Simulation summary

Within r2SCAN + spin-orbit coupling, electron carriers in trigonal Mg2Al2Se5 in P-3m1, No. 164 is found to have a Seebeck coefficient at 300 K and a carrier concentration of 1e+18 cm⁻³ of -309 μV K⁻¹, a Seebeck coefficient at 300 K and a carrier concentration of 1e+19 cm⁻³ of -140 μV K⁻¹, a Seebeck coefficient at 300 K and a carrier concentration of 1e+20 cm⁻³ of -112 μV K⁻¹ and a Seebeck coefficient at 300 K and a carrier concentration of 1e+21 cm⁻³ of -50 μV K⁻¹.